LiCa2AgAs2 (Pmc21) / r2SCAN meta-GGA / magnetic moment: 0.00 μB per formula unit
copper molybdenum sulfide CuMoS₂ (P-1) / r2SCAN+rVV10 / magnetic moment: 0.00 μB per formula unit